Simulation summary

Crystal & Space group & System & Theory & Result \\
\hline
AgCuSiTe$_{3}$ & Cc & temperature: 600, bands: hse06, carriers: holes, doping: 19 & AMSET without the carriers' screening of phonons (r2SCAN's bands fitted to HSE06's, with spin-orbit coupling) & ratio of POP to total scattering rate for holes in the pristine crystal at T = 600 K 81 %; 1/τ$_{POP}$ (holes, pure crystal, 600 K) 24.6 per ps; AMSET electrical conductivity at 600 K for a hole concentration of 10¹⁹ cm⁻³ 132 S/cm; AMSET thermopower at 600 K for 10¹⁹ cm⁻³ hole doping 326 uV/K \\
Li$_{2}$MgGeTe$_{4}$ & I$\bar{4}$ & - & AMSET without the carriers' screening of phonons (r2SCAN's bands fitted to HSE06's, with spin-orbit coupling) & ratio of POP to total scattering rate for holes in the pristine crystal at T = 600 K 92 %; AMSET p-type PF_best/PF_worst at 600 K and the optimal doping for the best axis 1.1; peak thermoelectric power factor (PF) for holes along the most favorable axis calculated with AMSET at 600 K 9.9 μW/(cm K²); AMSET electrical conductivity at 600 K for a hole concentration of 10¹⁹ cm⁻³ 20 S/cm; hole mobility at p = 10¹⁹ cm⁻³ and 600 K (AMSET) 13 cm²/(V s) \\